1. RbCl3 [R-3m]: MACE-MPA-0+D3(BJ) (machine-learned potential) lowest zone-centre optic mode frequency (negative when imaginary) 58.32 1/cm